DFT results

According to BEEF-vdW, SrCaNi in Cmcm has a net magnetic moment of 0.00 μB per formula unit.